DFT results

[OFR2] monoclinic Ag3In2GaO6 in C2/m: energy of mixing ΔE_mix (reference states: AgInO2 and AgGaO2, both in space group R-3m) = 12.29 meV atom⁻¹